Calculated properties

When Co5GaAl4 (P4/mmm) is calculated with r²SCAN, the heat capacity at constant volume (50 K) is 19 J/(mol K), the heat capacity at constant volume (100 K) is 93 J/(mol K), the heat capacity at constant volume (200 K) is 184 J/(mol K), the heat capacity at constant volume (298 K) is 216 J/(mol K), the heat capacity at constant volume (600 K) is 240 J/(mol K) and the heat capacity at constant volume (1000 K) is 246 J/(mol K).
We ran r²SCAN on Sc2WO6 (P321) and found that its heat capacity at constant volume (50 K) is 19.8 J/(mol K), its heat capacity at constant volume (100 K) is 60.3 J/(mol K), its heat capacity at constant volume (200 K) is 129.6 J/(mol K), its heat capacity at constant volume (298 K) is 167.4 J/(mol K), its heat capacity at constant volume (600 K) is 206.1 J/(mol K) and its heat capacity at constant volume (1000 K) is 217.8 J/(mol K).
We ran r²SCAN+rVV10 on monoclinic CaY2Te2Se2 (No. 10) and found that its heat capacity at constant volume (50 K) is 69.3 J/(mol K), its heat capacity at constant volume (100 K) is 129.5 J/(mol K), its heat capacity at constant volume (200 K) is 161.0 J/(mol K), its heat capacity at constant volume (298 K) is 168.0 J/(mol K), its heat capacity at constant volume (600 K) is 172.9 J/(mol K) and its heat capacity at constant volume (1000 K) is 174.3 J/(mol K).
When HgP2 (P63/mmc) is calculated with r²SCAN+rVV10, the heat capacity at constant volume (50 K) is 32.1 J/(mol K), the heat capacity at constant volume (100 K) is 44.4 J/(mol K), the heat capacity at constant volume (200 K) is 59.4 J/(mol K), the heat capacity at constant volume (298 K) is 66.3 J/(mol K), the heat capacity at constant volume (600 K) is 72.3 J/(mol K) and the heat capacity at constant volume (1000 K) is 73.8 J/(mol K).